Calculated properties

We ran r2SCAN meta-GGA on In7AgSr2 (P-4m2) and found that its volume is 28 Å³/atom. When InGaSbP (P4/nmm) (on the lattice of InGaSbAs) is calculated with BLYP, the calculated band gap is 0.0 eV. We ran r2SCAN with HSE06 band edges on Sc on the In site in InScCu2O4 (P-3m1) (in the growth that favours it most) and found that its formation energy with Fermi level at valence band top (charge 0) is 0.12 eV. We ran HSE06+SOC on GaAl2Te3 (C2/m) and found that its undoped conductivity over relaxation time (best conducting, 900 K) is 9.2e-05 ×10¹⁸ per Ω m s, its undoped conductivity over relaxation time (second, 900 K) is 6.7e-05 ×10¹⁸ per Ω m s and its undoped conductivity over relaxation time (third, 900 K) is 5.8e-05 ×10¹⁸ per Ω m s. When P-3m1 Co2AlSi2(11-20) on Fm-3m Na2S(110), fit 3 is calculated with r2SCAN+rVV10, the shortest distance across is 2.49 Å and the interface dipole is 2.42 eV. When GaRhO3 (R-3) is calculated with r2SCAN shifted to the HSE06 gap, the refractive index at long wavelengths is 2.38, the electronic permittivity is 5.67, the refractive index at 589 nm is 2.49, the birefringence at long wavelengths is 0.051, the birefringence at 589 nm is 0.079 and the Abbe number is 15. When K2ZnC4N4 (Fd-3m) is calculated with revTPSS, the isotropic shear modulus is 4.69 GPa, the isotropic Young's modulus is 12.8 GPa, the isotropic Poisson's ratio is 0.361, the elastic constant C11 is 23.1 GPa, the elastic constant C12 is 11.3 GPa and the elastic constant C13 is 11.3 GPa. When AuCu3-type In3Y (partner: Al(111)) is calculated with r2SCAN+rVV10, the work of adhesion to Al(111) by r2SCAN+rVV10 is 1.59 J/m², the wetting ratio with Al(111) by r2SCAN+rVV10 is 0.72 and the energy of the interface with Al(111) by r2SCAN+rVV10 is 0.43 J/m². We ran r2SCAN meta-GGA on Zr in place of Mo at the interface of MoSi2(001) on Si(110) (0.8×10¹⁴ per cm²) (remark: an idealized interface; this method failed its lab check) and found that its shift of the electron barrier (doped less clean) is 0.00 eV. When the (001) surface of CuInTeS (I212121) (ending in half a plane of Te over In, from the bulk band edges) is calculated with HSE06 hybrid DFT, the surface ionization energy is 4.7 eV. We ran HSE06 hybrid DFT on Ca2ZnWO6 (I4/m) and found that its lowest optical phonon at the zone centre (negative if imaginary) is -141.1 cm⁻¹. We ran MS-B86bl on Co-site Ag in full-Heusler Co2FeGe (1 in 16) and found that its density of states within about 0.4 eV of the Fermi level is 0.531 states/eV per atom, its spin polarisation near the Fermi level is -39.35 %, its net spin moment of the cell is 45.94 μB and its largest spin moment on one atom is 3.050 μB. We ran r2SCAN meta-GGA on crystalline TaAlN2 on amorphous ZrO2 with 2 O/nm² between them (remark: a learned potential made the glass) and found that its work function of the parted electrode is 4.694 eV and its unrelaxed work of separation is 3.369 J/m². When AlGa2Ti (P4/mmm) is calculated with r2SCAN meta-GGA, the magnetic moment is 0.0 μB/atom. When HgZn2Co3Zr3 (Ama2) (Pm order with 67% unlike pairs) is calculated with r2SCAN meta-GGA, the formation energy is -0.2 eV/atom. When amorphous SiTe is calculated with r2SCAN+rVV10 (remark: a learned potential made the glass), the mean Born charge (Si) is 1.02 e and the mean Born charge (Te) is -1.02 e. When the hexagonal K3As(10-10)/tetragonal CuGaS2(101) interface is calculated with r2SCAN+rVV10 with HSE06 band edges, the valence offset (film less substrate) is 1.37 eV and the conduction offset (film less substrate) is -0.0880 eV. We ran r2SCAN+rVV10 on Ag2CuTaTe4 (P-42m) and found that its mean phonon frequency (Ag) is 97 cm-1, its mean phonon frequency (Cu) is 144 cm-1, its mean phonon frequency (Ta) is 139 cm-1 and its mean phonon frequency (Te) is 120 cm-1. We ran r2SCAN+rVV10 on Bi2ScSr (R-3m) and found that its wavelength (dip in reflectance) is 410 nm and its reflectance (dip in reflectance) is 30 %. We ran r2SCAN meta-GGA on YOsGeSi (P21/m) and found that its electrons per atom (filled shells, Ge 4p) is 2.9, its band centre from the Fermi level (filled shells, Ge 4p) is -3.38 eV, its electrons per atom (filled shells, Si 3p) is 2.7 and its band centre from the Fermi level (filled shells, Si 3p) is -4.60 eV. When chalcopyrite GaCuSe2 is calculated with r2SCAN meta-GGA, the electronic permittivity by r2SCAN is 9.64. Experimentally, it has an electronic permittivity of 7.3 (298 K, from refractive index squared). When conduction-band electrons in SO3 (P2_1/c) is calculated with PBEsol on HSE06 bands (remark: The power factor isn't converged with the carriers' mesh of wavevectors), the drift mobility at 300 K is 45 cm²/(V s), the weighted mobility at 300 K is 30 cm²/(V s), the diffusion coefficient at 300 K is 1.2 cm²/s, the momentum relaxation time at 300 K is 20 fs, the acoustic branches share of resistance to nearest 5 percent is 0.00 and the conductivity mass at 300 K is 0.78 m_e. We ran r2SCAN meta-GGA on Zn3RhNi (Cmcm) and found that its permittivity at 633 nm (ε1) is -5.1 and its permittivity at 633 nm (ε2) is 18. When Sb2O2(CO3) (Cm) is calculated with r2SCAN+rVV10 and r2SCAN (remark: signs depend on the cell's orientation), the piezoelectric stress coefficient (e11) is -0.36 C/m², the piezoelectric stress coefficient (e12) is -0.20 C/m², the piezoelectric stress coefficient (e13) is -0.01 C/m², the piezoelectric stress coefficient (e15) is 0.67 C/m², the piezoelectric stress coefficient (e24) is 0.82 C/m² and the piezoelectric stress coefficient (e26) is 0.74 C/m².